Simulation summary

[r2SCAN] Zr6Nb30C24S (Cm), spin polarization neglected: cell volume per atom = 13.5 Å3/atom
[r2SCAN] Co3WN5 (Cm): heat of formation = -0.07 eV atom⁻¹
[r2SCAN+rVV10] Fr2AgSbBr6 (Fm-3m), 121Sb nuclear gamma resonance (NGR) spectrum: Sb Mössbauer shift δ (w.r.t. InSb) = -9.20 mm/s, nuclear quadrupole coupling constant of antimony = 0.00 mm/s
[HSE06] Y4Ir7Pb6 (Im-3m): cell volume per atom = 20.3 Å3/atom